Computed values

Task: estimate the r2SCAN+U result for V2O3F4 (space group P-1).
Answer: unit cell volume 112.9 Å³ and number of formula units Z 1

Q: What does SCAN give for HfNbN2 (space group Pmma)?
A: The unit cell volume (Z = 2) is 88.77 Å³.

Q: What does r2SCAN+rVV10 give for TaTe₃ (space group Cmcm)?
A: The unit cell volume (Z = 4) is 429.9 Å³.

Task: estimate the DFT (PBE) result for rock-salt scandium mononitride.
Answer: unit cell volume (8 atoms) 91.81 Å³

Q: What does DFT (r2SCAN) give for ScAu₅ (space group P4/mmm)?
A: The unit cell volume is 108.8 Å³ and the number of atoms in the cell is 6.

Task: estimate the DFT-LDA result for ordered Ti₀.₅Hf₀.₅WSi₂ (space group Pmm2).
Answer: unit cell volume 120.2 Å³ and number of atoms in the cell 8

Task: estimate the SevenNet-0 (machine-learned potential) result for GaAl₅N₃P₃ (space group P1).
Answer: unit cell volume (Z = 1) 182.9 Å³

Task: estimate the vdW-DF2 result for ordered KYSe₁.₅S₀.₅ (space group Cm).
Answer: unit cell volume (16 atoms) 485.9 Å³

Task: estimate the HSE03+SOC result for Hf₂GeN (space group P6₃/mmc).
Answer: unit cell volume (8 atoms) 121.5 Å³ and volume per atom 15.18 Å³

Q: What does MACE-MPA-0 (machine-learned potential) give for Sn₃GeO₈ (space group Pmmm)?
A: The unit cell volume is 142.5 Å³ and the number of formula units Z is 1.

Q: What does rVV10 give for C₂₃H₁₂F₃NO₆Te₄ (space group P1̄)?
A: The unit cell volume (98 atoms) is 1231 Å³.

Task: estimate the DFT (r2SCAN) result for TaW₃ (space group Immm).
Answer: unit cell volume 130.6 Å³ and number of formula units Z 2

Task: estimate the DFT (r2SCAN) result for YAu₈In₂ (space group C2/m).
Answer: unit cell volume (Z = 2) 419.5 Å³

Q: What does DFT-LDA give for In₃Al₂AsSb₄ (space group R3m)?
A: The unit cell volume (hexagonal axes) is 912.2 Å³ and the number of formula units Z is 3.

Task: estimate the rev-vdW-DF2 result for Fe2LuSi2 (space group I4/mmm).
Answer: unit cell volume (Z = 2) 142.8 Å³

Q: What does DFT (PBE) give for InGaSe₃ (space group C2/m)?
A: The unit cell volume is 527.1 Å³ and the number of atoms in the cell is 20.